Computed values

molybdenum oxide dichloride (C2/m) was studied in DFT-HSE06, where its unit cell volume equals 357.0 Å³, its number of formula units Z equals 4 and its volume per atom equals 22.31 Å³.
InTiIrO6 (P42nm) was studied in DFT-r2SCAN, where its unit cell volume (18 atoms) equals 204.3 Å³.